| crystal | space group | method | remark | result |
|---|---|---|---|---|
| Y2SnTe4 | C2/m | r2SCAN + spin-orbit coupling | The undoped crystal's own electrons and holes change the coefficient by 10 μV/K or more up to 10¹⁸ per cm³ at 600 K and up to 10¹⁹ at 900 K, and the second set's often at heavier doping and lower temperature too. Those values, of which some even have their sign reversed, hang on the gap, and on giving electrons and holes the same relaxation time. r2SCAN usually makes a gap too narrow. HSE06 gives these bands a gap of 0.77 eV | undoped conductivity over relaxation time (best conducting, 300 K) 6e-05 ×10¹⁸ per Ω m s; undoped conductivity over relaxation time (best conducting, 600 K) 0.035 ×10¹⁸ per Ω m s; undoped conductivity over relaxation time (best conducting, 900 K) 0.38 ×10¹⁸ per Ω m s; undoped conductivity over relaxation time (second, 300 K) 4e-05 ×10¹⁸ per Ω m s; undoped conductivity over relaxation time (second, 600 K) 0.029 ×10¹⁸ per Ω m s; undoped conductivity over relaxation time (second, 900 K) 0.34 ×10¹⁸ per Ω m s |
| Y3Pt2Ga4 | #12 | r2SCAN meta-GGA | - | states at Fermi level with spin-orbit coupling 0.29 per eV per atom |
| amorphous As46Te54 | - | r2SCAN+rVV10 | a learned potential made the glass | electronic dielectric constant 15.8; static dielectric constant 26.5 |
| RbKNaSb | #186 | DFT (PBEsol) | - | hole mass (harmonic mean over directions) 0.678 m_e; shear modulus (Hill average) 9.11 GPa; Young's modulus (Hill average) 22.58 GPa; elastic constant C11 30.32 GPa; elastic constant C12 9.15 GPa |